Calculations on N on O's site next to Ta on Zr's site in monoclinic ZrO2 (space group P21/c) with HSE06 (remark: shallow levels aren't counted) yield a lowest stable charge state q_min of -1 e.